Calculated properties

[r2SCAN with spin–orbit coupling] BaCaMgBi2 [Cmc21] (remark: The undoped crystal's own electrons and holes change the coefficient by 10 μV/K or more up to 10¹⁸ per cm³ at 300 K, up to 10¹⁹ at 600 K and up to 10²⁰ at 900 K, and the second set's often at heavier doping and lower temperature too. Those values, of which some even have their sign reversed, hang on the gap, and on giving electrons and holes the same relaxation time. r2SCAN usually makes a gap too narrow. HSE06 gives these bands a gap of 0.11 eV): intrinsic σ/τ along c at room temperature = 0.32 ×10¹⁸ per Ω m s, intrinsic σ/τ along c at 600 K = 1.3 ×10¹⁸ per Ω m s, intrinsic σ/τ along c at 900 K = 2.7 ×10¹⁸ per Ω m s
[r2SCAN+rVV10] lithium ditungstate (Li2W2O7) [P-1, no. 2]: formation energy from the elements = -2.40 eV per atom
[r2SCAN+U] SrMg14MnO16 [Pmmm, no. 47]: mean Bader atomic volume of strontium = 12.9 Å³, mean Bader atomic volume of magnesium = 4.7 Å³, mean Bader atomic volume of manganese = 9.0 Å³, mean Bader atomic volume of oxygen = 14.6 Å³
[r2SCAN+rVV10 and r2SCAN] CsSnSe3 [P-1, no. 2]: electron polaron coupling constant α = 1.76, conduction-band polaron binding energy = 31 meV, conduction-band polaron mass = 0.85 m₀, Fröhlich α (holes) = 2.80, h⁺ polaron binding energy = 49 meV, hole polaron effective mass = 3.0 m₀
[DD-r2SCANH] Sr2BiTaO6 [Fm-3m], on the lattice of Ba2BiTaO6: computed energy gap = 4.01 eV
[r2SCAN] Y4InGaO [Cmcm]: imaginary part of the dielectric constant due to interband transitions at 0.5 eV = 27, imaginary part of the dielectric constant due to interband transitions at 0.75 eV = 28, imaginary part of the dielectric constant due to interband transitions at 1 eV = 36, imaginary part of the dielectric constant due to interband transitions at 1.25 eV = 33, imaginary part of the dielectric constant due to interband transitions at 1.5 eV = 26, imaginary part of the dielectric constant due to interband transitions at 2 eV = 14
[r2SCAN+U, with HSE06's ε∞] BiNiO(AsO4) [P-1, no. 2]: static dielectric constant = 12.7
[r2SCAN] Sc2Te [I4/mmm, no. 139], biaxial ε_∥ = +1.5%, (001) plane: lowest optical-branch frequency at the BZ center (negative for an imaginary mode) = 86.77 1/cm
[r2SCAN with HSE06 band edges] CdBeSe2 [Pna21], Cd on Se's site, site 4a at 0.05 0.6 0.66, in the growth that favours it most: formation energy at the VBM for charge state +2 = -0.48 eV, formation energy at the VBM for charge state +1 = 1.10 eV, formation energy at the VBM for charge state 0 = 3.01 eV, formation energy at the VBM for charge state -1 = 5.51 eV, formation energy at the VBM for charge state -2 = 8.85 eV, formation energy at the VBM for charge state -3 = 12.05 eV
[r2SCAN] Ba2Mg2CuP3 [P63/mmc, no. 194], T/K = 600: lattice component of thermal conductivity (κ_l) = 1.4 W m⁻¹ K⁻¹, lattice thermal conductivity κ_l in the absence of isotopic disorder = 1.4 W m⁻¹ K⁻¹, phonon thermal conductivity κ_ph in grains of size 100 nm = 1.2 W m⁻¹ K⁻¹, lattice heat diffusivity = 0.84 mm²/s, volumetric heat capacity at constant volume = 1.66 MJ/(m³ K), heat-capacity-weighted mean anharmonic linewidth relative to frequency (%) = 5.2
[r2SCAN] CuAuSe3 [Pnma, no. 62]: bulk modulus = 39 GPa
[r2SCAN] TaNiIrZn [I-4m2, no. 119]: C11 = 273 GPa, C12 = 226 GPa, C13 = 200 GPa, C33 = 372 GPa, C44 = 114 GPa, C66 = 160 GPa
[r2SCAN] Ca2NpF8 [I4/mmm, no. 139]: shortest Np–F bond length = 2.27 Å, shortest Ca–F bond length = 2.36 Å
[r2SCAN] Pt2NiAl [Cmmm, no. 65]: Drude plasma frequency = 5.20 eV, √⟨v_F²⟩ = 4.99 ×10⁵ m/s, bulk resistivity × electron mean free path = 10.2 ×10⁻¹⁶ Ω m², smallest principal plasma frequency = 4.55 eV, largest intraband plasma frequency = 6.11 eV, ρλ along the most favorable axis = 8.33 ×10⁻¹⁶ Ω m²
[r2SCAN] FeNiAs [P4/nmm, no. 129]: imaginary part of the dielectric constant due to interband transitions at 3 eV = 15, imaginary part of the dielectric constant due to interband transitions at 5 eV = 7.8
[r2SCAN+rVV10] Sn2NbSe2Te4 [P3m1, no. 156]: N(E) within ~0.2 eV of E_F = 0.441 states/eV per atom